In3MgNa4 (space group P-4m2, no. 115)
functional: r2SCAN
hull distance: 5 meV per atom
E_coh: 1.85 eV per atom
electronic DOS g(E_F): 0.26 per eV per atom
bare Sommerfeld coefficient: 4.96 mJ/(mol K²)
mass density: 3.84 g/cm³